Calculated properties

## Fe3Sn2Pb [P-6m2]
DFT-HSE06 results
remark: another spin order may be lower
magnetic moment: 8.40 μB/formula unit

## tetragonal Bi5VZr10 [I422]
DFT-r2SCAN results
magnetic moment: 0.00 μB/formula unit

## Cs3Mg(PH2)2(PO4) [P-1]
DFT-r2SCAN results
magnetic moment: 0.00 μB/formula unit

## trigonal Ce2CaP3 [P-3m1]
DFT-r2SCAN results
remark: the magnetic order is undecided
magnetic moment: 1.00 μB/formula unit

## tetragonal Rh2KAs2 [I4/mmm]
DFT-r2SCAN results
magnetic moment: 0.00 μB/formula unit

## tetragonal HfZnCu2Te4 [I-42m]
r2SCAN+D4 results
magnetic moment: 0.00 μB/formula unit

## RhCo3Ni2Al6 [C2/m]
DFT-r2SCAN results
remark: another spin order may be lower
magnetic moment: 2.48 μB/formula unit

## rhombohedral NiCo3MnSc [R3m]
DFT-r2SCAN results
magnetic moment: 8.69 μB/formula unit

## triclinic CaBi6O20P4 [P-1]
DFT-r2SCAN results
magnetic moment: 0.00 μB/formula unit

## brownmillerite Sr2In2O5 [Ima2]
DFT-HSE06 results
magnetic moment: 0.00 μB/formula unit

## cubic Mn4N [Pm-3m]
WC results
remark: doubtful
magnetic moment: 1.56 μB/formula unit

## orthorhombic IrAsS [Pmn2_1]
DFT-r2SCAN results
magnetic moment: 0.00 μB/formula unit

## trigonal Nb2HfBa3O9 [P-3m1]
DFT-r2SCAN results
remark: the magnetic order is undecided
magnetic moment: 0.00 μB/formula unit

## tetragonal Al3GaN4 [P-4m2]
DFT-HSE06 results
magnetic moment: 0.00 μB/formula unit

## orthorhombic YTm2SiO5N [Cmc2_1]
DFT-r2SCAN results
remark: 4f moments left out
magnetic moment: 0.00 μB/formula unit

## monoclinic Ni4Mn3Zr2 [C2/m]
DFT-r2SCAN results
remark: the magnetic order is undecided
magnetic moment: 0.00 μB/formula unit

## orthorhombic KTcO5As [Pna2_1]
DFT-r2SCAN results
magnetic moment: 0.00 μB/formula unit

## CaHfGe2 [R-3m]
DFT-r2SCAN results
magnetic moment: 0.00 μB/formula unit

## trigonal BiMnLiF6 [P321]
PBE+U results
remark: another spin order may be lower
magnetic moment: 5.00 μB/formula unit

## monoclinic ZrAu4O4 [P2_1]
DFT-r2SCAN results
magnetic moment: 0.00 μB/formula unit

## monoclinic SmK2P2S7 [C2]
r2SCAN+rVV10 results
remark: 4f moments left out
magnetic moment: 0.00 μB/formula unit

## tetragonal PdK2Cl4 [P4/mmm]
r2SCAN+rVV10 results
magnetic moment: 0.00 μB/formula unit

## orthorhombic GaFe14Cr [Cmmm]
DFT-r2SCAN results
magnetic moment: 33.45 μB/formula unit

## orthorhombic MnNaF3 [Fdd2]
r2SCAN+U results
magnetic moment: 5.0 μB/formula unit

## tetragonal ZnFeO2 [P4mm]
r2SCAN+rVV10 results
remark: doubtful: it relaxed to a cell whose proportions differ from the given one's by over 8%; another spin order may be lower
magnetic moment: 3.94 μB/formula unit

## tetragonal Zn2Rh2BaB [P4/mmm]
DFT-r2SCAN results
magnetic moment: 0.00 μB/formula unit

## tetragonal In2BaTe4 [I-4]
r2SCAN+rVV10 results
magnetic moment: 0.00 μB/formula unit

## trigonal SnNaCs [P-3m1]
r2SCAN+rVV10 results
magnetic moment: 0.00 μB/formula unit

## Li3LaCrN3 [P-31m]
DFT-r2SCAN results
magnetic moment: 0.00 μB/formula unit

## HgSn9Se18 [R-3m]
r2SCAN+rVV10 results
magnetic moment: 0.00 μB/formula unit

## trigonal Zr4NiS8 [P3m1]
DFT-r2SCAN results
magnetic moment: 0.00 μB/formula unit

## monoclinic C6H12ClCuNO5 [Cc]
r2SCAN+rVV10 results
magnetic moment: 1.00 μB/formula unit